Computed values

Compound & Symmetry & Functional & Highest polar longitudinal frequency [cm-1] \\
\hline
Ca$_{3}$SeS$_{2}$ & P-3m1 & r²SCAN & 333 \\
CrSiF6 & P-1 & r2SCAN+U and HSE06 & 902 \\
WTmO$_{4}$Cl & P-1 & r²SCAN & 1010 \\
LiGeNbO5 & Pnma & r²SCAN & 980 \\
Ag2MgSiS4 & I-4 & r²SCAN & 534 \\
yttrium manganese telluride (Y$_{2}$MnTe$_{4}$) & #227 & r2SCAN+rVV10 and PBEsol+U & 205 \\
GeO$_{2}$ & Ama2 & r²SCAN & 968 \\
SrMg2F6 & P-31m & r²SCAN & 579 \\
C$_{3}$H$_{3}$KO$_{3}$ & P2$_{1}$/c & r2SCAN and r2SCAN+rVV10 & 3134 \\
Mg$_{2}$TeSe & I-42d & r2SCAN and r2SCAN+rVV10 & 320 \\
Al$_{2}$BeSiN$_{4}$ & I-42m & r²SCAN & 1013 \\
CoSeO3·H2O & P2_1/c & r2SCAN+U+rVV10 and HSE06 & 3599 \\
Na$_{3}$SbS$_{4}$ & I-43m & r²SCAN & 398 \\
Ta$_{2}$La$_{5}$O$_{12}$ & C2/m & r2SCAN and HSE06 & 696 \\
MnBa$_{2}$Se$_{3}$ & Pnma & r2SCAN+rVV10 and HSE06 & 237 \\
CrMn$_{5}$O$_{12}$ & C2/m & r2SCAN+U+rVV10 and HSE06 & 731 \\
Ba3YRhO6 & R-3c & r²SCAN & 562 \\
HT-clinoenstatite MgSiO$_{3}$ & - & r²SCAN & 1147 \\